1. Al5P2AsSb2 (Imm2, No. 44): PET-OMAD-S (machine-learned potential) wavenumber of the lowest-lying optical phonon at the Brillouin zone centre (negative if imaginary) 54.94 cm-1
2. In3Lu4Ga (P4/mmm): PET-OMAD-S (machine-learned potential) wavenumber of the lowest-lying optical phonon at the Brillouin zone centre (negative if imaginary) 42.37 cm-1
3. Nb2WMoC4 (P3m1): PET-OMat-S (machine-learned potential) wavenumber of the lowest-lying optical phonon at the Brillouin zone centre (negative if imaginary) 101.0 cm-1
4. BaZnGe (P-6m2, No. 187): PET-OMat-S (machine-learned potential) wavenumber of the lowest-lying optical phonon at the Brillouin zone centre (negative if imaginary) 82.08 cm-1